With r2SCAN+rVV10, we obtain for rhombohedral Cu2ZnMn3O8 (No. 166) a volume of the conventional unit cell (hexagonal axes, Z = 3) of 420.8 Å³.
With DFT-r2SCAN, we obtain for orthorhombic Ru6Ta3Mo3Ni4 (No. 42) a unit cell volume of 896.3 Å³, a number of formula units Z of 4 and a volume per atom of 14.00 Å³.